* indium gallium phosphide (InGa$_2$P$_3$) (space group P6$_3$mc, No. 186): DFT (PBE) conventional cell volume (12 atoms) 272.0 Å³
* Bi2O2S (space group Pnnm): PET-OMat-S (machine-learned potential) unit cell volume 184.4 Å³, number of atoms in the cell 10, volume per atom 18.44 Å³
* iron titanium oxide (Fe$_{17}$Ti$_7$O$_{32}$) (space group P1, No. 1): r²SCAN+U unit cell volume 620.5 Å³, number of atoms in the cell 56
* Zr3Te2S (space group R32): PET-OMat-S (machine-learned potential) unit cell volume (hexagonal axes, 18 atoms) 401.4 Å³
* CdZnGaAl$_2$ intermetallic (space group I4mm, No. 107): DFT (r2SCAN) cell volume V 184.9 Å³, number of atoms in the cell 10
* indium sodium sulfide (InNa$_3$S$_2$) (space group Pmmm, No. 47): MACE-MPA-0 (machine-learned potential) unit-cell volume 175.1 Å³, number of formula units Z 1
* tantalum(IV) telluride (space group P6$_3$/mmc, No. 194): DFT (LDA) unit cell volume (6 atoms) 151.2 Å³
* rhombohedral germanium monoselenide: DFT (PBE) unit-cell volume (hexagonal axes, Z = 3) 141.6 Å³, volume per atom 23.61 Å³
* Si2GeSn (space group P2/m): PET-MAD-S 1.6 (machine-learned potential) volume of the conventional unit cell 193.4 Å³, number of atoms in the cell 8
* francium iron bromide (Fr$_3$FeBr$_5$) (space group Ibam, No. 72): r²SCAN+U+rVV10 cell volume V 1432 Å³, number of formula units Z 4
* BaSiSe3 (space group C2/m): r²SCAN+D4 conventional cell volume 571.3 Å³, number of formula units Z 4
* thallium copper oxide (TlCuO$_2$) (space group P6$_3$/mmc, No. 194): DFT (PBEsol) unit cell volume 122.3 Å³, number of atoms in the cell 8
* NaCl-type scandium monophosphide: DFT (r2SCAN) unit-cell volume (8 atoms) 151.0 Å³, volume per atom 18.88 Å³
* RhPd$_4$Zn$_5$ intermetallic (space group P4/mmm, No. 123): DFT (PBEsol) cell volume V (10 atoms) 135.6 Å³, volume per atom 13.56 Å³
* RhPt$_3$ intermetallic (space group Pmmm, No. 47): PET-MAD-S 1.6 (machine-learned potential) conventional cell volume (Z = 1) 59.92 Å³, volume per atom 14.98 Å³
* At2Br (space group C2): r²SCAN+D3(BJ) volume of the unit cell (Z = 4) 514.5 Å³
* PH$_3$S (space group P-1, No. 2): r²SCAN+D4 unit cell volume (Z = 2) 147.9 Å³
* Si$_2$C$_3$ (space group C2/m, No. 12): DFT (PBEsol) volume of the conventional unit cell 196.6 Å³, number of atoms in the cell 20
* MgLuNO (space group Pmma, No. 51): DFT (r2SCAN) volume of the conventional unit cell 108.6 Å³, number of atoms in the cell 8
* scandium platinum selenide (Sc$_6$PtSe$_2$) (space group P-62m, No. 189): MS0 unit cell volume (Z = 1) 184.0 Å³
* Cs$_3$Mo$_2$O$_7$Br (space group P6$_3$/mmc, No. 194): DFT (r2SCAN) cell volume (26 atoms) 594.9 Å³
* Sn$_5$GeN$_8$ (space group Pm, No. 6): PET-OMAD-S (machine-learned potential) volume of the conventional unit cell 217.6 Å³, number of formula units Z 1
* GaAl$_3$N$_2$As$_2$ (space group P3m1, No. 156): rMS-RPBEl volume of the unit cell 133.3 Å³, number of formula units Z 1
* Mn2AsPSe8 (space group P-1): r²SCAN+rVV10 cell volume 261.4 Å³, number of formula units Z 1
* chromium iron aluminum boride (CrFeAlB$_2$) (space group Cmcm, No. 63): DFT (r2SCAN) volume of the unit cell (20 atoms) 184.8 Å³
* γ-InSe (space group R3m): PBE+D4 unit-cell volume (hexagonal axes) 352.6 Å³, number of atoms in the cell 12
* sodium gallium germanide (Na$_4$Ga$_3$Ge) (space group Pmm2, No. 25): PET-OMAD-S (machine-learned potential) unit cell volume 205.7 Å³, number of atoms in the cell 8
* Mo4S2Se3Te3 (space group Pm): rev-vdW-DF2 unit cell volume 261.7 Å³, number of atoms in the cell 12, volume per atom 21.81 Å³
* CaMgNi4 (space group F-43m): DFT (r2SCAN) conventional cell volume (24 atoms) 335.0 Å³
* Sr$_2$Ca$_2$Sb$_2$Te (space group I4/mmm, No. 139): MACE-MPA-0 (machine-learned potential) cell volume 546.1 Å³, number of formula units Z 2
* MoPt$_3$ intermetallic (space group R-3m, No. 166): EAM (force field) unit cell volume (hexagonal axes) 182.2 Å³, number of formula units Z 3, volume per atom 15.18 Å³
* lutetium platinum silicide (LuPtSi$_2$) (space group Immm, No. 71): DFT (PBE) conventional cell volume (Z = 8) 564.5 Å³